LiNa3O6Ti2 [C2/m] by HSE06 -> calculated E_gap 4.84 eV
BNiRh2Y [P2/m], point defect Ga_{B}, 1 in 6 by r2SCAN+rVV10 -> D(E) averaged from about 0.4 eV below to about 0.4 eV above E_F 0.164 states/eV per atom
In3SbSe6 [P21/m] by r2SCAN and r2SCAN+rVV10 (remark: has imaginary modes) -> optical permittivity ε_opt 12.7, refr. index 3.57, n_max − n_min 0.517, sub-gap reflectivity R 0.316, electronic polarizability volume 49.0 Å³ per formula unit, maximum polar LO phonon wavenumber 218 cm-1
P21 Te2O5(100) on R-3c Al2O3(01-12), fit 4 by r2SCAN+rVV10 -> work of separation W_sep 1.60 J/m^2, shortest nearest-neighbour distance across the interface 1.78 Å, dipole-induced potential shift at the interface 1.77 eV
Ta0.5V0.5B2 [P6/mmm], chemically disordered alloy by r2SCAN -> mixing energy per atom (ΔE_mix) 13.0 meV atom⁻¹, mixing enthalpy interaction parameter 0.156 eV per shared site, crystallographic density D_x 8.95 g/cc, excess volume relative to Vegard's law 1.0 %
Au14CrMg [P4/mmm] by r2SCAN -> V/N 17.4 Å³ per atom
BiMn2O6Sr [I4mm] by r2SCAN+U -> ε_1 at 633 nm 1.6, absorptive part ε_2 of the complex permittivity for 633 nm light 3.8
O7SnTiY2 [Imma] by r2SCAN -> pressure coefficient of the band gap dE_g/dP 5.3 meV/GPa, calculated band gap volume deformation potential -1.03 eV, B 193 GPa
CrGaNiO4 [P4122] by r2SCAN+U -> electric field gradient (EFG) V_zz at nickel nuclei -0.35 ×10²¹ V/m², nickel electric field gradient (EFG) asymmetry parameter 0.16, size of the Ni NMR quadrupolar coupling C_Q 1.39 MHz, maximum nickel nuclear quadrupole resonance (NQR) frequency 0.696 MHz, electric field gradient (EFG) V_zz at gallium nuclei -2.01 ×10²¹ V/m², gallium electric field gradient (EFG) asymmetry parameter 0.92
K5AuBr4 [C2/m] by r2SCAN (remark: without LO-TO splitting) -> maximum zone-center phonon frequency (no LO-TO splitting) 135 cm-1
Bi4SSe5 [C2/m] by r2SCAN + spin-orbit coupling (remark: The undoped crystal's own electrons and holes change the coefficient by 10 μV/K or more up to 10²⁰ per cm³ at 300 K, up to 10²¹ at 600 K and up to 10²¹ at 900 K, and the second set's often at heavier doping and lower temperature too. Those values, of which some even have their sign reversed, hang on the overlap, and on giving electrons and holes the same relaxation time. r2SCAN can close a real gap. HSE06 gives these bands a gap of 0.07 eV) -> undoped electrical conductivity over relaxation time along the best-conducting direction at 300 K 7.6 ×10¹⁸ per Ω m s, undoped electrical conductivity over relaxation time along the best-conducting direction at 600 K 17 ×10¹⁸ per Ω m s, undoped electrical conductivity over relaxation time along the best-conducting direction at 900 K 27 ×10¹⁸ per Ω m s, second-largest principal value of intrinsic σ/τ at 300 K 4.0 ×10¹⁸ per Ω m s, second-largest principal value of intrinsic σ/τ at 600 K 11 ×10¹⁸ per Ω m s, second-largest principal value of intrinsic σ/τ at 900 K 20 ×10¹⁸ per Ω m s
CuTl5 [P4/mmm] by BEEF-vdW -> D(E) averaged from about 0.2 eV below to about 0.2 eV above E_F 0.617 states/eV per atom